{"compound": "In2Ni4Au3", "space_group": "C2/m, #12", "method": "HSE06", "conventional cell volume [Å³]": 267.1, "number of atoms in the cell": 18}
{"compound": "Na2Pt3Se4", "space_group": "Fmmm", "method": "PBEsol", "conventional cell volume (36 atoms) [Å³]": 810.3, "volume per atom [Å³]": 22.51}
{"compound": "Ga2GeO5", "space_group": "Cmcm, #63", "method": "MACE-MPA-0 (machine-learned potential)", "conventional cell volume [Å³]": 354.1, "number of formula units Z": 4}
{"compound": "Ti3LiO6", "space_group": "P-3m1, #164", "method": "PBE+D3(BJ)", "conventional cell volume [Å³]": 106.8, "number of atoms in the cell": 10}
{"compound": "RhLiSe2", "space_group": "P-3m1, #164", "method": "r2SCAN", "conventional cell volume [Å³]": 71.91, "number of formula units Z": 1, "volume per atom [Å³]": 17.98}
{"compound": "In2AlNAs2", "space_group": "Imm2", "method": "LDA", "conventional cell volume (Z = 2) [Å³]": 247.5}
{"compound": "Nb2O5", "space_group": "Pmmn, #59", "method": "PBE", "conventional cell volume (14 atoms) [Å³]": 200.2, "volume per atom [Å³]": 14.30}
{"compound": "Fe5Pd6Pt", "space_group": "Immm", "method": "r2SCAN", "conventional cell volume [Å³]": 335.5, "number of atoms in the cell": 24}
{"compound": "LaZrAs", "space_group": "P4/nmm", "method": "optB88-vdW", "conventional cell volume [Å³]": 150.8, "number of formula units Z": 2, "volume per atom [Å³]": 25.13}
{"compound": "Tl2In10Sn3Te19", "space_group": "C2", "method": "r²SCAN+rVV10", "conventional cell volume (68 atoms) [Å³]": 2444}
{"compound": "HLuO2", "space_group": "Pmn21", "method": "r²SCAN+D4+SOC", "conventional cell volume (8 atoms) [Å³]": 86.17}
{"compound": "Cu3Y3Sb4", "space_group": "I-43d, #220", "method": "r²SCAN+rVV10", "conventional cell volume [Å³]": 864.4, "number of formula units Z": 4}
{"compound": "SnPb2Se3", "space_group": "Pmmm, #47", "method": "PBEsol", "conventional cell volume [Å³]": 297.8, "number of atoms in the cell": 12}
{"compound": "YGa2ScN4", "space_group": "Pmm2", "method": "r2SCAN", "conventional cell volume (Z = 1) [Å³]": 110.2}
{"compound": "CeSrP2", "space_group": "R-3m, #166", "method": "r²SCAN+rVV10", "conventional cell volume (hexagonal axes) [Å³]": 317.5, "number of atoms in the cell": 12}
{"compound": "NiAs-type CrTe", "method": "MACE-MPA-0 (machine-learned potential)", "conventional cell volume [Å³]": 93.31, "number of atoms in the cell": 4}